Ca₂PdGa₆ in P3̄m1, No. 164
functional: r2SCAN
Ca 3d projected DOS at the Fermi level (states/eV per Ca atom): 0.37
Pd 4d projected DOS at the Fermi level (states/eV per Pd atom): 0.29
Ga 4s projected DOS at the Fermi level (states/eV per Ga atom): 0.076
Ga 4p projected DOS at the Fermi level (states/eV per Ga atom): 0.33

CaNiF₆ in R3̄, No. 148
functional: r²SCAN+U shifted to the HSE06 gap
long-wavelength index of refraction: 1.67
ε_∞: 2.80
589 nm refractive index: 1.72
Δn (long-wavelength limit): 0.014
birefringence Δn at 589 nm: 0.017
V-number: 21

MgAl₂SiN₄ in I4̄2m, No. 121
functional: r²SCAN shifted to the HSE06 gap
ordinary-ray index of refraction at a wavelength of 589 nm: 2.03
refractive index n_c at 589 nm: 2.07

barium zinc diphosphate (BaZnP₂O₇) in P1̄, No. 2
functional: HSE06+D3
formation energy from the elements: -2.59 eV per atom

LiNaBi₂Te₄ in P2/m, No. 10
functional: HSE06
computed minimum vertical band gap: 1.748 eV

Mg₂VN₃ in C2/c, No. 15, (110) facet, outermost layer Mg, subsurface N and Mg
functional: r2SCAN
shift of the outer Mg atoms toward the vacuum, relative to the slab midplane: -0.17 Å

Ca₂ZrO₄ in Pbam, No. 55, (110) facet, outermost layer Ca, subsurface O, from the bulk band edges
functional: r2SCAN
surface electron affinity: 0.14 eV

ZnCd₃SeTe₃ in R3m, No. 160
functional: PET-OMAD-S (machine-learned potential)
atomic volume: 31.2 Å3/atom

La₂Pd₄Sb₃P in P4̄m2, No. 115
functional: r2SCAN
unscreened Drude plasma frequency ħω_p: 3.72 eV
smallest principal Drude plasma energy ħω_p: 2.52 eV
position of the lowest plasmon resonance: 14.59 eV
solar absorptance α_s (opaque): 46 %
visible light transmittance of a 10 nm film: 29 %
hyperbolic spectral bandwidth Δ(ħω): 0.00 eV

Sr₂AuN in Cmcm, No. 63, p-type carriers
functional: r²SCAN + spin-orbit coupling
remark: The undoped crystal's own electrons and holes change the coefficient by 10 μV/K or more up to 10²⁰ per cm³ at 300 K, up to 10²⁰ at 600 K and up to 10²¹ at 900 K, and the second set's often at heavier doping and lower temperature too. Those values, of which some even have their sign reversed, hang on the gap, and on giving electrons and holes the same relaxation time. r2SCAN can close a real gap
(S²σ/τ)_max at room temperature: 16 ×10¹⁰ W/(m K² s)
(S²σ/τ)_max at T = 600 K: 11 ×10¹⁰ W/(m K² s)
(S²σ/τ)_max at T = 900 K: 8.9 ×10¹⁰ W/(m K² s)

Ca2NiN2 in I4/mmm, +3.6% shear strain between [001] and [110]
functional: HSE06
computed E_g: 2.47 eV

Co₂Al₅ in P6₃/mmc, No. 194, temperature: 1600
functional: PET-MAD, by classical dynamics
mean linear thermal expansion coefficient from 300 to 1600 K by molecular dynamics with a universal interatomic potential: 13.0 ppm/°C